* BaRaCaSeO6 in No. 216: r²SCAN cell volume V (Z = 4) 565.1 Å³, volume per atom 14.13 Å³
* PtNiCu2 in No. 12: EAM (force field) cell volume V 93.69 Å³, number of atoms in the cell 8, volume per atom 11.71 Å³
* Ba2Sc2O5 in No. 15: r²SCAN cell volume V (Z = 4) 634.3 Å³
* Zn3(BO3)2 in No. 58: r²SCAN cell volume V 208.3 Å³, number of formula units Z 2